1. FrAu<sub>2</sub>CuSe<sub>2</sub> [C2/m, No. 12], uniaxial strain ε = -2% along [010]: r2SCAN volume 32.3 Å³ per atom
2. In2Al2BP5 [Cm], -2.4% biaxial strain in the (010) plane: PET-MAD-S 1.6 (machine-learned potential) energy relative to the unstrained cell 13.69 meV/atom, mean in-plane stress, positive in tension -4.579 GPa
3. Ti<sub>6</sub>PdSe<sub>2</sub> [P-62m, No. 189]: r2SCAN plasma frequency 2.72 eV, rms Fermi velocity 3.13 ×10⁵ m/s, resistivity times mean free path 21.8 ×10⁻¹⁶ Ω m², lowest plasma frequency 1.44 eV, highest plasma frequency 4.25 eV, resistivity times mean free path along best axis 9.31 ×10⁻¹⁶ Ω m²
4. FeCo3 [R-3m], neutral Co vacancy (next to 12 Co), 36-atom cell: BEEF-vdW density of states within about 0.4 eV of the Fermi level 1.119 states/eV per atom, spin polarisation near the Fermi level -58.00 %, net spin moment of the cell 64.82 μB, largest spin moment on one atom 2.424 μB
5. chalcopyrite CdSiP<sub>2</sub>, zinc replacing cadmium (Zn<sub>Cd</sub>), x_Zn = 10%: r2SCAN computed widest gap near the Fermi level 1.610 eV, computed gap between filled and empty levels 1.610 eV; vs experimental value: undoped CdSiP2 (chalcopyrite, I-42d): band gap 2.2 eV (298 K)
6. MgTiPdPt [F-43m]: r2SCAN states at Fermi level with spin-orbit coupling 0.72 per eV per atom
7. monoclinic K2TeBr6 [P21/c]: r2SCAN and r2SCAN+rVV10 static dielectric constant 7.3
8. C18H14O [P21]: HSE06 computed band gap 3.30 eV
9. Al₈Cu₄Pr [I4/mmm, tetragonal], neutral copper vacancy (V_Cu), Cu-rich: r2SCAN formation energy 1.06 eV
10. KFe(NO<sub>3</sub>)(PO<sub>4</sub>) [P-1, No. 2]: r2SCAN+U energy above hull 0.0 meV/atom, density 2.83 g/cm³
11. InGa3N4 [I-42m], (100) surface, 6.9 Å film: PBEsol (remark: doubtful: the cell isn't fully relaxed) surface energy 2.40 J/m²
12. PtAlO<sub>2</sub> [R-3m, No. 166]: r2SCAN formation energy -2.20 eV per atom
13. SbAlSe3 [R3m]: r2SCAN+D3(BJ) lowest optical phonon at the zone centre (negative if imaginary) 54.61 cm⁻¹
14. ScMg<sub>3</sub>Pd<sub>4</sub> [P4/mmm, No. 123]: r2SCAN elastic constant (C11) 178 GPa, elastic constant (C12) 58.9 GPa, elastic constant (C13) 86.5 GPa, elastic constant (C33) 145 GPa, elastic constant (C44) 53.5 GPa, elastic constant (C66) 11.4 GPa
15. CuMg<sub>14</sub>AlO<sub>16</sub> [Pmmm, No. 47], for T = 300 K: r2SCAN lattice thermal conductivity 11 W/(m K), isotopically pure lattice thermal conductivity 11 W/(m K), lattice thermal conductivity in 100 nm grains 6.7 W/(m K), lattice thermal diffusivity 3.3 mm²/s, isochoric heat capacity 3.32 MJ/(m³ K), heat capacity weighted anharmonic linewidth percent of frequency 2.8
16. C<sub>6</sub>H<sub>4</sub>Br<sub>2</sub>S [P2<sub>1</sub>/c, No. 14], at 1.5 gigapascals: SG4 hole mass (harmonic mean over directions) 1.983 m_e
17. GeNb2O6 [Cc], at 300 K: r2SCAN lattice thermal conductivity 4.3 W/(m K), isotopically pure lattice thermal conductivity 4.3 W/(m K), lattice thermal conductivity in 100 nm grains 3.0 W/(m K), lattice thermal diffusivity 1.7 mm²/s, isochoric heat capacity 2.51 MJ/(m³ K), heat capacity weighted anharmonic linewidth percent of frequency 2.6
18. B<sub>2</sub>Al<sub>3</sub>AsSb<sub>4</sub> [Cm, No. 8]: r2SCAN mean distance from the B site to its 4 nearest neighbours 2.319 Å
19. Y<sub>2</sub>Ir<sub>2</sub>Sn [Immm, No. 71]: HSE06 computed band gap 0.00 eV
20. La<sub>2</sub>Si<sub>2</sub>O<sub>7</sub>(011) [P2<sub>1</sub>/c] covered by TiO<sub>2</sub>(112) [I4<sub>1</sub>/amd]: r2SCAN+rVV10 work of separation 0.490 J/m², shortest distance across 2.54 Å, interface dipole 1.46 eV
21. C6H4Br2ClN [P21/c]: r2SCAN+rVV10 field gradient Vzz (N) -8.61 ×10²¹ V/m², field gradient's asymmetry (N) 0.29, quadrupole coupling size (N) 4.26 MHz, highest NQR line (N) 3.50 MHz, field gradient Vzz (Cl) 35.3 ×10²¹ V/m², field gradient's asymmetry (Cl) 0.11
22. AuSnSb [P3m1, No. 156]: r2SCAN lowest optical phonon at the zone centre (negative if imaginary) 85.15 cm⁻¹
23. Ti4CoZn [P4/mmm]: r2SCAN colour CIELAB (L*) 81, colour CIELAB (a*) -1, colour CIELAB (b*) 5, colour CIELAB (C*) 6
24. Tl(0001) in contact with delafossite-structured PtCoO<sub>2</sub>(11−20): r2SCAN+rVV10 work of separation 1.51 J/m², work of adhesion (at most twice the metal's surface energy) 0.94 J/m², contact angle 0 degrees, spacing 2.02 Å
25. C<sub>3</sub>HI<sub>2</sub>NS [P2<sub>1</sub>/c, No. 14]: r2SCAN+rVV10 shifted to the HSE06 gap refractive index at long wavelengths 1.99, electronic permittivity 3.97, refractive index at 589 nm 2.07, birefringence at long wavelengths 0.470, birefringence at 589 nm 0.539, Abbe number 18
26. K2Pb2O3 [I213]: r2SCAN+rVV10 shear modulus 17 GPa, Young's modulus 43 GPa
27. Se(10-10) [P3<sub>1</sub>21]/CuAlS<sub>2</sub>(101) [I-42d] heterojunction: r2SCAN+rVV10 with HSE06 band edges valence offset (film less substrate) 0.510 eV, conduction offset (film less substrate) -1.05 eV
28. Pd<sub>13</sub>P<sub>2</sub> [P-1, No. 2]: r2SCAN nearest neighbours (Pd–P) 2.21 Å, nearest neighbours (Pd–Pd) 2.73 Å
29. VO(OH)<sub>2</sub> [C2/c, No. 15]: r2SCAN+U+rVV10 and HSE06 electronic permittivity 3.71, ionic permittivity 4.28, refractive index 1.93, birefringence 0.263, reflectance below the gap 0.100, electronic polarisability 5.67 Å³ per formula unit; vs experimental value: refractive index 1.9 (duttonite, at 589 nm, mineral optical data)
30. Na<sub>3</sub>Sc<sub>3</sub>HfO<sub>8</sub> [R-3m, No. 166]: r2SCAN hole mass (in the ab plane) 3.0 m_e, hole mass (along c) 4.3 m_e
31. SiSe<sub>2</sub> [I4/mcm, No. 140], arsenic replacing selenium (As<sub>Se</sub>), in the growth environment that most promotes this defect: r2SCAN+rVV10 with HSE06 band edges formation energy with Fermi level in mid gap 1.12 eV
32. CoNiAgIr [Pmm2, No. 25], uniaxial strain ε = +0.5% along [010]: SevenNet-l3i5 (machine-learned potential) volume 13.8 Å³ per atom